formula, symmetry, system, functional, remark, result
ordered Zn₀.₅Hg₀.₅Se, No. 8, -1% strain applied along the [001] axis, GGA-PBEsol, -, strain energy per atom 0.424 meV/atom; uniaxial normal stress (compression negative) -0.530 GPa
BaLa₂O₄, No. 160, -, HSE06, -, computed min. direct gap 4.41 eV; computed Eg^SOC 4.39 eV; density ρ 5.57 g/cm3; energy relative to the most stable decomposition products 48 meV/atom
SiC₂N₄ (111)/TeO₃ (0001) junction, -, -, r2SCAN+rVV10, -, work of interfacial separation 2.23 J m-2; shortest film–substrate distance 1.17 Å; interface dipole potential step ΔV -0.38 eV
Ca₈Pt₂Sn, No. 12, -, r²SCAN, -, absorption cross section per unit volume of a small sphere in water from 400 to 700 nm 32 μm²/μm³; absorption cross section per unit volume of a small sphere in water from 700 to 1350 nm 6.8 μm²/μm³
PdSeBr₃, No. 15, -, r2SCAN+rVV10, -, atomic volume 31.3 Å³ per atom
Nb₂WAu, No. 65, -, r²SCAN, -, Nb 4d partial density of states at the Fermi level per eV per Nb atom 0.69; W 5d partial density of states at the Fermi level per eV per W atom 0.43; Au 5d partial density of states at the Fermi level per eV per Au atom 0.13
La₂Al₃Ge, No. 187, -, r²SCAN, -, ε2^inter(0.5 eV) 3.5; ε2^inter(0.75 eV) 7.9; ε2^inter(1 eV) 24; ε2^inter(1.25 eV) 26; ε2^inter(1.5 eV) 27; ε2^inter(2 eV) 19
moganite (SiO₂), -, +3% strain applied along the [100] axis, r²SCAN, -, longest O bond length in the first coordination shell 1.623 Å; average strain perpendicular to the loading direction -0.074 %
Rb2CrCl4, I4/mmm, -, r2SCAN+U+rVV10, -, heat of formation -1.90 eV/atom
MoPt2-type WPt₂, -, -, HISS, -, lowest optical-branch frequency at the BZ center (negative for an imaginary mode) 118.2 1/cm
BaSeF, No. 64, -, r2SCAN+rVV10, -, computed band gap 1.41 eV
Rb₄AuI₃, No. 65, at 4 gigapascals, GGA-PBEsol, -, atomic volume 37.7 Å³ per atom
ReCr8, I4/mmm, -, LDA, -, computed band gap 0.00 eV
Ag₃CuIn₄Te₈, No. 81, -, r2SCAN with spin–orbit coupling, "The undoped crystal's own electrons and holes change the coefficient by 10 μV/K or more up to 10¹⁸ per cm³ at 600 K and up to 10¹⁹ at 900 K, and the second set's often at heavier doping and lower temperature too. Those values, of which some even have their sign reversed, hang on the gap, and on giving electrons and holes the same relaxation time. r2SCAN usually makes a gap too narrow. HSE06 gives these bands a gap of 0.77 eV", "thermopower S (undoped, T = 300 K) -454 μV/K; thermopower S (undoped, T = 600 K) -221 μV/K; thermopower S (undoped, T = 900 K) -152 μV/K"
(011) Ca(H₂SO₄)₂(HSO₄)₂ surface, No. 2, "top layer O (out of SO₃), then H, SO₂ (out of SO₃) and O, from the bulk band edges", HSE06, -, E_vac − E_CBM 1.99 eV
GaVO₄, No. 12, -, r2SCAN+U, -, ε(0) 36.0